Computed values

[EAM (force field)] Al2Ag4Mg [R-3m, rhombohedral] (remark: doubtful: it relaxed to a cell whose proportions differ from the given one's by over 8%): cell volume V (hexagonal axes) = 383.3 Å³, number of atoms in the cell = 21
[PET-OMat-S (machine-learned potential)] Zr2Ti2VN5 [I4mm]: unit-cell volume (20 atoms) = 213.1 Å³
[PBEsol] antiperovskite Sc3BIn [Pm-3m]: unit cell volume = 99.77 Å³, number of formula units Z = 1, volume per atom = 19.95 Å³
[r2SCAN] PbBa4O5 [I4, tetragonal]: volume of the unit cell (20 atoms) = 412.4 Å³
[r2SCAN+D3(BJ)-ATM] TeSeO6 [R-3, rhombohedral]: unit-cell volume (hexagonal axes, 24 atoms) = 248.5 Å³, volume per atom = 10.35 Å³
[PBEsol] Fe2LiP2 [Fmmm, orthorhombic]: unit cell volume = 247.6 Å³, number of formula units Z = 4
[r2SCAN] Ac3ThO6 [Ia-3]: cell volume V (Z = 8) = 1597 Å³, volume per atom = 19.96 Å³
[r2SCAN+rVV10] AlScBa2Te5 [Cmc2_1, orthorhombic]: volume of the conventional unit cell (36 atoms) = 1236 Å³
[r2SCAN+U] PdNi4O5 [I4/m, tetragonal]: cell volume V (Z = 2) = 193.4 Å³
[HSEsol+SOC] Ru4NbTaTi2 [P4/mmm, tetragonal]: cell volume V = 116.9 Å³, number of formula units Z = 1
[PET-OMat-S (machine-learned potential)] MgPb4S3Se2 [I4mm, tetragonal]: volume of the unit cell = 535.7 Å³, number of formula units Z = 2
[r2SCAN] CuCoLa2I [Amm2, orthorhombic]: cell volume V = 538.8 Å³, number of formula units Z = 4
[optB86b-vdW] Sr3SSe2 [P-3m1, trigonal]: cell volume (6 atoms) = 175.4 Å³
[CHGNet 0.3.0 (machine-learned potential)] V2NbTaO8 [P-1, triclinic]: volume of the unit cell = 138.8 Å³, number of atoms in the cell = 12
[PET-OMat-S (machine-learned potential)] Fe2Sr2OS2F2 [I4/mmm, tetragonal]: unit cell volume = 307.5 Å³, number of formula units Z = 2, volume per atom = 17.08 Å³
[r2SCAN] Ga2Ir2Mg [P4/mbm, tetragonal]: unit cell volume (10 atoms) = 150.7 Å³
[r2SCAN] CdPt2Sm2 [P4/mbm, tetragonal]: volume of the conventional unit cell (10 atoms) = 228.8 Å³
[PBEsol] CaPdAu [Imma]: cell volume V = 232.7 Å³, number of formula units Z = 4
[PBE] W3Al2O12 [R32, rhombohedral]: cell volume V (hexagonal axes, 51 atoms) = 804.8 Å³, volume per atom = 15.78 Å³
[MACE-MPA-0 (machine-learned potential)] BiSnIn [P-43m, cubic]: unit cell volume = 396.4 Å³, number of atoms in the cell = 12
[HSEsol] InMgKSb2 [I-4m2, tetragonal]: volume of the unit cell (10 atoms) = 317.3 Å³, volume per atom = 31.73 Å³
[PBEsol] Cd5S3Se2 [Immm, orthorhombic]: unit-cell volume = 414.0 Å³, number of formula units Z = 2
[r2SCAN+rVV10] MoSe [C2/m, monoclinic]: unit cell volume = 3096 Å³, number of formula units Z = 80, volume per atom = 19.35 Å³
[r2SCAN+rVV10] CuLaSiTe4 [Pnn2, orthorhombic]: unit cell volume = 851.2 Å³, number of formula units Z = 4
[r2SCAN] MoSrTeO6 [P312, trigonal]: conventional cell volume (9 atoms) = 133.1 Å³
[vdW-DF3-opt2] AlCsSi [P6_3/mmc, hexagonal]: conventional cell volume = 192.7 Å³, number of atoms in the cell = 6
[r2SCAN] rock salt AlP [Fm-3m, cubic]: conventional cell volume (Z = 4) = 128.2 Å³
[PET-OMAD-S (machine-learned potential)] SnGeSe2 [C2, monoclinic]: cell volume = 774.1 Å³, number of formula units Z = 8
[MACE-MPA-0 (machine-learned potential)] In3YO6 [Pc, monoclinic]: unit-cell volume (Z = 2) = 264.1 Å³
[PET-MAD-S 1.6 (machine-learned potential)] Co6HfGe6 [P6/mmm, hexagonal]: cell volume V (13 atoms) = 166.1 Å³
[PBEsol] FeTaAs [P-62m, hexagonal]: cell volume (Z = 3) = 122.6 Å³
[r2SCAN+rVV10] CuAgNiCo [Pmm2, orthorhombic]: volume of the unit cell (Z = 1) = 50.09 Å³